Simulation summary

crystal & space group & system & theory & volume [Å³ per atom] \\
\hline
BaLaTe$_2$ & R-3m & +2% isotropic strain within the (0001) plane & SOGGA & 36 \\
SrNiPtGa$_2$ & P4/nmm & - & DFT-r2SCAN & 19 \\
NbCoB & P-62m & - & DFT-r2SCAN & 11 \\
FeCoPtNi & Pmmm & -0.5% biaxial strain in the (001) plane & PET-OMat-S (machine-learned potential) & 12 \\